First-principles data

tetragonal Y5Te (yttrium telluride) [P4/mmm] by PBEsol -> mean density of states in a window of roughly ±0.2 eV centred on EF 1.387 states/eV per atom, Hill-averaged shear modulus GH 25.34 GPa, VRH-averaged elastic modulus E 64.54 GPa, stiffness matrix element C11 91.94 GPa, stiffness matrix element C12 26.65 GPa, stiffness matrix element C13 38.99 GPa
rhombohedral ZnWN2 (zinc tungsten nitride) [R3m] by hybrid HSE06, at 300 K with vibrations -> HSE06 equilibrium volume at 300 K with phonon contributions 10.52 Å³ per atom
Mg2Cd2Zn2Te5S [C2] by SevenNet-0 (machine-learned potential) -> frequency of the lowest Γ-point optical mode (negative values denote imaginary frequencies) 37.94 cm-1
I4/mmm Sm2O2Te(101) on Fd-3m Si(110), fit 4 by r²SCAN+rVV10 with HSE06 band edges (remark: 4f levels left out) -> band offset VBM(Sm2O2Te) − VBM(Si) 0.433 eV, band offset CBM(Sm2O2Te) − CBM(Si) 1.34 eV
rhombohedral Rb3TlNp3S8 (rubidium thallium neptunium sulfide) [R-3m] by r²SCAN+rVV10 -> magnetic moment per atom 0.6 μ_B/atom
trigonal Ba2Mg12Si7 (barium magnesium silicide) [P-3] by r²SCAN -> calculated smallest direct band-gap energy Eg,dir 0.50 eV
monoclinic K2TeBr6 by r²SCAN+rVV10 -> magnetic moment per atom 0.0 μ_B/atom
monoclinic O17 Si5 Sr1 Yb4 [P21/m] by r²SCAN -> energy above hull (E_hull) 1 meV per atom, cohesive energy Ec 6.31 eV per atom, volumetric mass density 5.70 g cm⁻³, formation energy per atom including spin-orbit coupling -3.308 eV per atom